DFT results

HSE06 hybrid DFT predicts that NaCr(CO3)2 (space group R-3) has a sizes of the largest moments within atomic spheres (Cr) of 2.49 μB. r2SCAN meta-GGA predicts that rock-salt lanthanum monosulfide has an elastic constant C33 of 201 GPa, an elastic constant C44 of 23.8 GPa and an elastic constant C66 of 23.8 GPa. r2SCAN with HSE06 band edges gives a strontium-on-zirconium antisite (Sr_Zr) in strontium zirconate (space group Pnma, No. 62) (at the allowed chemical potentials that minimize its formation energy) (remark: further charges may be stable) a formation energy with Fermi level at valence band top (charge 0) of 4.47 eV, a formation energy with Fermi level at valence band top (charge -1) of 4.98 eV and a formation energy with Fermi level at valence band top (charge -2) of 6.30 eV. r2SCAN with spin–orbit coupling predicts that Ni3CrSe2S2 (space group Cmm2) has an orbital moments (spins along b, Cr) of 0.001 μB and an orbital moments (spins along c, Cr) of 0.004 μB. r2SCAN+rVV10 gives La3SnN2 (space group Pmmn, No. 59) a reflectance (450 nm) of 37 %, a reflectance (550 nm) of 37 %, a reflectance (633 nm) of 38 % and a reflectance (650 nm) of 37 %. r2SCAN meta-GGA predicts that La4RuPd3 (space group Pmm2, No. 25) has an electrons per atom (filled shells, La 5d) of 2.1, a band centre from the Fermi level (filled shells, La 5d) of -2.14 eV, an electrons per atom (filled shells, La 4f) of 0.2, a band centre from the Fermi level (filled shells, La 4f) of -1.97 eV, an electrons per atom (filled shells, Ru 4d) of 7.4 and a band centre from the Fermi level (filled shells, Ru 4d) of -1.74 eV. r2SCAN meta-GGA predicts that Ca2ScFe3O8 (space group Cm, No. 8) (at the lattice parameters of Ca2ScIn3O8) has a net magnetic moment of 1.07 μB per atom. r2SCAN meta-GGA predicts that a Ta5Fe(101) slab (space group P4/mmm, No. 123) (film thickness 6.0 Å) has a mean distance to the nearest neighbour of 2.658 Å, a distance between the film's outermost nuclei of 5.075 Å and a shortest distance between two atoms of 2.526 Å. DFT (PBEsol) predicts that Y8Te3 (space group C2/m, No. 12) (ε_biax = +1% in the (100) plane) has a density of states within about 0.4 eV of the Fermi level of 1.087 states/eV per atom, an energy relative to the unstrained cell of 1.761 meV/atom and a mean in-plane stress, positive in tension of 0.977 GPa. HSE06 hybrid DFT gives KAgTe (space group P-6m2, No. 187) a computed smallest direct gap of 1.302 eV and a hole mass (harmonic mean over directions) of 0.268 m_e. r2SCAN+U, with HSE06's ε∞ predicts that γ-copper molybdate has a highest vibration at Γ, with the longitudinal shift of 1021 cm⁻¹ and a static birefringence of 0.737. r2SCAN+rVV10 predicts that KYMnS3 (space group Cmcm, No. 63) has an energy above hull of 38 meV/atom, a cohesive energy of 4.79 eV/atom and a density of 3.15 g/cm³. r2SCAN+U gives NiCoSnF6 (space group P312, No. 149) a distance to the next valence band of its spin of 0.39 eV. DFT (PBEsol) predicts that Co3Ga (space group I4/mmm, No. 139) has a density of states within about 0.2 eV of the Fermi level of 1.481 states/eV per atom, a mean Fermi velocity of 1.996 10⁵ m/s, a spin polarisation near the Fermi level of -74.18 % and a largest spin moment on one atom of 1.530 μB. r2SCAN with spin–orbit coupling predicts that AgInSeS (space group Cc, No. 9) has a valence spin splitting of 9 meV, a valence spin splitting coefficient α of 0.25 eV Å, a conduction spin splitting of 1 meV and a conduction spin splitting coefficient α of 0.24 eV Å. r2SCAN meta-GGA predicts that a Co3Al2Si(103) slab (space group P4/mmm, No. 123) has a surface energy of 2.07 J/m². r2SCAN meta-GGA gives HfNbSnC (space group P-3m1, No. 164) an elastic constant (C11) of 268 GPa, an elastic constant (C12) of 95.6 GPa, an elastic constant (C13) of 105 GPa, an elastic constant (C33) of 286 GPa, an elastic constant (C44) of 112 GPa and an elastic constant (C14) of -0.1 GPa. r2SCAN meta-GGA predicts that CaCr2Se4 (space group P2/m, No. 10) (at T = 300 K) has a lattice thermal conductivity (a) of 7.2 W/(m K), a lattice thermal conductivity (b) of 9.3 W/(m K) and a lattice thermal conductivity (c) of 4.3 W/(m K). r2SCAN meta-GGA gives Zr3Rh2Ga4 (space group P-6, No. 174) a states at the Fermi level of 0.41 per eV per atom. r2SCAN meta-GGA gives Ca3In8 (space group C2/m, No. 12) an absorption of a small sphere in water (400 to 700 nm) of 15 μm²/μm³ and an absorption of a small sphere in water (700 to 1350 nm) of 3.6 μm²/μm³. r2SCAN meta-GGA predicts that HfPt3In5 (space group P3m1, No. 156) has an energy above competing phases of 7 meV/atom and a states at Fermi level of 0.41 per eV per atom. MACE-MPA-0 (machine-learned potential) predicts that Nb5Mo (space group P4/mmm, No. 123) has an elastic constant C11 of 310.0 GPa, an elastic constant C12 of 131.2 GPa, an elastic constant C13 of 124.2 GPa, an elastic constant C33 of 297.9 GPa and an elastic constant C44 of -2.75 GPa. r2SCAN meta-GGA gives AuSnF (space group C2) an interband ε2 (3 eV) of 9.7 and an interband ε2 (5 eV) of 3.9. r2SCAN with spin–orbit coupling predicts that Cr3FeP4 (space group Pm, No. 6) has a spin magnetisation of 0.26 T. HSE06 hybrid DFT predicts that a gold-on-strontium antisite (Au_Sr) in SrAu2O4 (space group I41/a, No. 88) has a transition level above valence band (+1/0) of 0.63 eV, a transition level below conduction band (+1/0) of 2.63 eV, a transition level above valence band (0/-1) of 1.88 eV and a transition level below conduction band (0/-1) of 1.38 eV. r2SCAN meta-GGA predicts that ZrFeRhAl (space group F-43m, No. 216) has a mean Bader charge (Zr) of 1.55 e, a mean Bader charge (Fe) of -0.85 e, a mean Bader charge (Rh) of -2.10 e and a mean Bader charge (Al) of 1.40 e. r2SCAN with HSE06 band edges gives a nickel atom occupying a copper lattice site (Ni_Cu) in wurtz-stannite Cu2HgSiS4 a zero phonon line (hole capture at charge 0) of 0.86 eV, a relaxation energy (hole capture at charge 0) of 0.12 eV, an emission peak if radiative (hole capture at charge 0) of 0.73 eV and an emission width at 300 K (hole capture at charge 0) of 0.19 eV. HSE06 with spin–orbit coupling predicts that antiperovskite Sr3SnO has a undoped carriers of each sign (300 K) of 9.3e+17 per cm³, a undoped carriers of each sign (600 K) of 4.1e+18 per cm³ and a undoped carriers of each sign (900 K) of 1.1e+19 per cm³. r2SCAN meta-GGA predicts that Ca4Ni2Zn3 (space group C2/m, No. 12) has a nearest neighbours (Ni–Zn) of 2.45 Å and a nearest neighbours (Ca–Ni) of 2.77 Å. r2SCAN+rVV10 predicts that C5H5ClN2 (space group P21/c, No. 14) has an electrons per atom (filled shells, Cl 3p) of 5.1 and a band centre from the valence band top (filled shells, Cl 3p) of -3.94 eV. r2SCAN+rVV10 gives LiIn2Al2As3Se2 (space group I-4m2, No. 119) a bulk modulus of 53 GPa. r2SCAN meta-GGA predicts that Bi3SbV4O16 (space group P2, No. 3) has a formation energy of -2.12 eV per atom.